{"compound": "LaCdAsO", "space_group": "P4/nmm", "method": "r²SCAN", "cell volume V (8 atoms) [Å³]": 166.4, "volume per atom [Å³]": 20.80}
{"compound": "BaTa₂Sb₂O₁₁", "space_group": "Cm", "method": "PBEsol", "cell volume V [Å³]": 526.1, "number of formula units Z": 2, "volume per atom [Å³]": 16.44}